First-principles data

When BiCdO<sub>2</sub>Cl (P2<sub>1</sub>/m) is calculated with r2SCAN+rVV10, the isochoric heat capacity C<sub>V</sub> at T = 50 K is 36.0 J/(mol K), the isochoric heat capacity C<sub>V</sub> at T = 100 K is 65.5 J/(mol K), the isochoric heat capacity C<sub>V</sub> at T = 200 K is 95.5 J/(mol K), the isochoric heat capacity C<sub>V</sub> at T = 298 K is 108.5 J/(mol K), the isochoric heat capacity C<sub>V</sub> at T = 600 K is 120.0 J/(mol K) and the isochoric heat capacity C<sub>V</sub> at T = 1000 K is 123.0 J/(mol K).